Simulation summary

AgSn2As3 (Cc), n-type carriers by r2SCAN + spin-orbit coupling (remark: The undoped crystal's own electrons and holes change the coefficient by 10 μV/K or more up to 10¹⁹ per cm³ at 300 K, up to 10²⁰ at 600 K and up to 10²⁰ at 900 K, and the second set's often at heavier doping and lower temperature too. Those values, of which some even have their sign reversed, hang on the overlap, and on giving electrons and holes the same relaxation time. r2SCAN can close a real gap. HSE06 gives these bands a gap of 0.04 eV) -> maximum PF/τ at 300 K 7.7 ×10¹⁰ W/(m K² s), maximum PF/τ at 600 K 26 ×10¹⁰ W/(m K² s), maximum PF/τ at 900 K 48 ×10¹⁰ W/(m K² s)
Ge (100) (Fd-3m) on a GaSb (100) (F-43m) substrate by r2SCAN+rVV10 -> work of separation (WoS) 1.37 J/m^2, closest atomic contact across the interface 2.42 Å, interfacial dipole shift 0.426 eV
ZrTiV4 (I-4m2) by DFT (r2SCAN) -> unscreened Drude plasma frequency ħω_p 2.65 eV, minimum unscreened plasma energy over polarizations 2.54 eV, lowest-energy plasmon 9.71 eV, solar energy absorption of an opaque layer 37 %, luminous transmittance T_lum for a 10 nm thin film 13 %, width of the photon-energy range with hyperbolic dispersion 0.00 eV
AuNiSb (F-43m) by DFT (r2SCAN) -> volume 18.3 Å³ per atom
Be2(BO3)(OH) (Pbca) by DFT (r2SCAN) -> highest polar longitudinal optical phonon frequency 3600 1/cm
RuAl5 (I4/mcm) by DFT (r2SCAN) -> E_form -0.35 eV/atom
MgWNi6 (P4/mmm) by DFT (r2SCAN) -> interband contribution to ε2 at 0.5 eV 17, interband contribution to ε2 at 0.75 eV 55, interband contribution to ε2 at 1 eV 63, interband contribution to ε2 at 1.25 eV 48, interband contribution to ε2 at 1.5 eV 49, interband contribution to ε2 at 2 eV 36
La2NiZn (P2_1/m) by DFT (r2SCAN) -> intensity reflection coefficient at 450 nm 52 %, intensity reflection coefficient at 550 nm 56 %, intensity reflection coefficient at 633 nm 56 %, intensity reflection coefficient at 650 nm 58 %
V5MnRu2 (I4/mmm) by DFT (r2SCAN) -> bulk modulus 145 GPa
CoP3 (Im-3) by DFT (r2SCAN) -> theoretical density 4.44 g/cm3, energy above the convex hull of competing phases -120 meV/atom, cohesive energy Ec 4.23 eV/atom, DOS at the Fermi level 0.02 per eV per atom [measured: density = 4.407 g/cm³ (x-ray)]
Bi4Se3S3 (Pmc21), F on S's site, site 2b at 0.5 0.45 0.27 by r2SCAN+rVV10 with HSE06 band edges -> (-1/+1) charge transition level above the VBM 1.54 eV, (-1/+1) charge transition level below the CBM 0.15 eV
RbLi(NH2)2 (Pnma) by r2SCAN+rVV10 -> shear modulus μ 14.0 GPa, E 35.3 GPa, Poisson's coefficient ν 0.26, theoretical density 2.52 g/cm3, bulk modulus B 24.6 GPa, universal anisotropic index 1.1
HoZn3(100) surface (Pnma), a half-occupied layer of Zn termination above Zn and Zn by DFT (r2SCAN) -> workfunction 4.17 eV
SrCu(SeO3)2(201) surface (C2/c), a half-occupied layer of Sr termination above SeO, from the bulk band edges by DFT (r2SCAN) -> conduction band minimum below the vacuum level 3.98 eV
Rh(001) on MgO(110) (rock salt structure) by r2SCAN+rVV10 -> interfacial distance 2.12 Å
Co2CrGaO6 (R3) by DFT (PBEsol) -> photon energy at which the absorption coefficient reaches 10 μm⁻¹ 0.675 eV, R at 589 nm 40.80 %, index of refraction at 589 nm 2.116, optical constant k at λ = 589 nm 2.142, index of refraction at 193 nm 1.803, optical constant k at λ = 193 nm 1.409
AgAsO4 (C2/c), at 600 K by DFT (r2SCAN) -> median heat-carrier speed in the least thermally conductive direction 1.5 km/s, median phonon lifetime (heat-carrying modes, minimum-κ direction) 9.2 ps
K2MgCrF6 (I4/mmm) by r2SCAN + spin-orbit coupling -> magnetocrystalline anisotropy constant 0.50 MJ/m³, magnetocrystalline anisotropy energy 0.43 meV per magnetic atom, magnetocrystalline anisotropy field μ₀H_A 3.7 T, magnetic hardness parameter κ 2.33, theoretical maximum energy product 23 kJ/m³, net spin magnetization 0.34 T
Mg3ZnGa3 (C2/m), gap: HSE06 by r2SCAN, with independent particles -> thickness needed to block 193 nm light to OD 3 61 nm, index of refraction of the film at 193 nm 0.35, film k at 193 nm 1.97
WNiP8 (P-31c) by DFT (r2SCAN) -> nearest-neighbour P–P distance 2.22 Å, Ni–P nearest-neighbor distance 2.30 Å, W–P nearest-neighbor distance 2.51 Å
Mo5Ni4 (I4/mmm), +2% uniaxial strain along [110] by DFT (r2SCAN) -> volume 13.4 Å³ per atom
Sr3NiNb2O9 (P-3c1) by DFT (r2SCAN) -> volume 12.7 Å³ per atom
Eu2Ta2O7 (Cmcm) by DFT (r2SCAN) -> density of electronic states at εF 0.44 per eV per atom
Hf4Sn2Bi5Sb (Fmm2) by DFT (r2SCAN) -> theoretical density 11.48 g/cm3, mean nearest-neighbour (NN) spacing 3.046 Å, length of lattice vector a 8.340 Å, b-axis lattice constant 8.342 Å, c 17.61 Å, average distance d_avg from Sb to the 5 nearest atoms 3.110 Å